Computed values

r2SCAN+rVV10 run on monoclinic SnPaBr6 (C2/m, No. 12) finished: calculated single-layer band gap = 1.12 eV, calculated minimum direct band gap of the monolayer = 1.12 eV, calculated single-layer band gap including spin-orbit interaction = 0.94 eV
PET-OMat-S (machine-learned potential) run on rhombohedral ZnHg2MgS4 (R3m, No. 160) finished: average volume per atom = 24.2 Å³ per atom
r2SCAN run on orthorhombic OsBa2O3N (Immm, No. 71) finished: modulus of rigidity = 67 GPa, Young's modulus = 173 GPa
r2SCAN run on orthorhombic Ga5Rh6Si (Immm, No. 71) finished: volume-normalised absorption cross-section of a small spherical particle in water over 400–700 nm = 16 μm²/μm³, volume-normalised absorption cross-section of a small spherical particle in water over 700–1350 nm = 6.7 μm²/μm³
r2SCAN with HSE06 band edges run on double perovskite NbDySr2O6, substitutional La impurity at the Sr site (La_Sr), in the growth limit that most favours this defect (remark: further charges may be stable) finished: formation energy with the Fermi level at midgap = -1.63 eV
r2SCAN run on tetragonal Zn4CaGe3 (P4/mmm, No. 123) finished: maximum ρλ over the transport axes = 37.1 ×10⁻¹⁶ Ω m²
r2SCAN run on monoclinic IrYCa2O6 (P21/c, No. 14) (remark: has imaginary modes; may be too low, without LO-TO splitting) finished: maximum phonon frequency = 743 1/cm
r2SCAN+U run on hexagonal V3Mg2O8 (P63mc, No. 186) finished: modulus of rigidity = 69 GPa, Young's modulus = 181 GPa
r2SCAN+rVV10 with HSE06 band edges run on BN on BiOBr (remark: this method failed a lab check: barrier for holes) finished: band offset VBM(BiOBr) − VBM(BN) = -1.27 eV
r2SCAN+rVV10 shifted to the HSE06 gap run on orthorhombic Tl5SbS4Cl2 (Amm2, No. 38) finished: refractive index n along [100] at λ = 589 nm = 3.35, index of refraction along b at a wavelength of 589 nm = 2.75, real part of the refractive index for E ∥ c at 589 nm = 2.59
HSE06+SOC run on elpasolite-type N2H8NaAlF6, hole carriers (remark: The holes are so heavy that they may hop rather than move in bands, which the calculation assumes) finished: Seebeck coefficient (1e+18 cm⁻³ doping, 600 K) = 886 μV K⁻¹, Seebeck coefficient (1e+19 cm⁻³ doping, 600 K) = 688 μV K⁻¹, Seebeck coefficient (1e+20 cm⁻³ doping, 600 K) = 490 μV K⁻¹, Seebeck coefficient (1e+21 cm⁻³ doping, 600 K) = 291 μV K⁻¹
r2SCAN run on SrLaRh2Ga4 (Amm2) finished: volume-normalised absorption cross-section of a small spherical particle in water over 400–700 nm = 20 μm²/μm³, volume-normalised absorption cross-section of a small spherical particle in water over 700–1350 nm = 5.9 μm²/μm³
r2SCAN+rVV10 run on orthorhombic Al2LiPN4 (Pmn21, No. 31) finished: calculated energy band gap = 5.05 eV
derived from diffusion Monte Carlo on cohesion (with LDA's fixed nodes) and from the RPA on formation and cohesion (on r2SCAN's orbitals) run on orthorhombic LiSi2N3 (Cmc21, No. 36) finished: RPA underestimation of the cohesive energy = 0.23 eV per atom
r2SCAN run on Cs3KZn2Sn2 (Pm) finished: m*_DOS (electrons) = 1.8 m0, electron effective density of states (Nc) at 300 K = 6e+19 cm⁻³, spacing of the two lowest CBs = 0.45 eV, hole effective mass = 1.9 m0, valence band DOS mass = 2.8 m0, effective valence band density of states (300 K) = 1.1e+20 cm⁻³
PET-OMAD-S (machine-learned potential) run on trigonal Mg5SrSb4 (P-3m1, No. 164) finished: isotropic shear modulus μ (Hill approximation) = 20.18 GPa, Hill Young's modulus E_H = 51.93 GPa, elastic constant C11 = 69.13 GPa, elastic constant C12 = 33.94 GPa, elastic constant C13 = 22.64 GPa, elastic constant C33 = 68.86 GPa
r2SCAN+SOC run on cubic hafnium(IV) sulfide (Fd-3m, No. 227), electron transport (remark: The undoped crystal's own electrons and holes change the coefficient by 10 μV/K or more up to 10¹⁸ per cm³ at 900 K, and the second set's often at heavier doping and lower temperature too. Those values hang on the gap, and on giving electrons and holes the same relaxation time. r2SCAN usually makes a gap too narrow. HSE06 gives these bands a gap of 1.37 eV) finished: peak thermoelectric power factor per relaxation time at 300 K = 4.7 ×10¹⁰ W/(m K² s), peak thermoelectric power factor per relaxation time at 600 K = 13 ×10¹⁰ W/(m K² s), peak thermoelectric power factor per relaxation time at 900 K = 25 ×10¹⁰ W/(m K² s)
HSE06 run on orthorhombic ordered Mg0.5Zn0.5Se (Pna21, No. 33), Zn vacancy (V_Zn) (remark: further charges may be stable) finished: ε(2+/0) − E_v = 0.64 eV, E_c − ε(2+/0) = 2.48 eV, ε(0/2-) − E_v = 1.15 eV, E_c − ε(0/2-) = 1.97 eV
r2SCAN run on zinc monoxide, diffusion of interstitial C, charge state +2 (remark: this method missed its lab check) finished: migration energy barrier E_m within the (0 0 1) plane = 1.04 eV
r2SCAN run on cubic Cr2W (Fd-3m, No. 227) finished: lowest q = 0 optical phonon frequency ν_opt (minus sign if imaginary) = 98.04 1/cm
r2SCAN run on LiTl4I5 (R-3m) finished: r²SCAN energy gap without spin-orbit interaction = 1.95 eV
r2SCAN+rVV10 run on monoclinic C5H8AgBrN2 (C2/m, No. 12) finished: ΔE(VB1–VB2) = 0.75 eV
r2SCAN+rVV10 with HSE06 band edges run on monoclinic InRb6P3S14 (C2/c, No. 15), P vacancy (V_P), lattice site 4e (0, 0.94, 0.25), growth environment where the defect forms most readily (remark: further charges may be stable) finished: formation energy at the VBM for charge state +2 = 0.26 eV, formation energy at the VBM for charge state +1 = -0.39 eV, formation energy at the VBM for charge state 0 = 0.69 eV, formation energy at the VBM for charge state -1 = 2.54 eV
r2SCAN run on hexagonal Sn3Rh2Ti3 (P-62m, No. 189) finished: modulus of rigidity = 63.0 GPa, Young's modulus = 163 GPa, lateral contraction ratio ν = 0.30, mass density = 8.22 g/cc, modulus of hydrostatic compression = 133 GPa, universal anisotropy index (5G_V/G_R + K_V/K_R − 6) = 0.03